Calculated properties

r2SCAN+rVV10 predicts that Hg<sub>2</sub>GeSe in Pmn2<sub>1</sub> has a selenium 4p band centre (filled states only, Fermi level at zero) of -3.71 eV.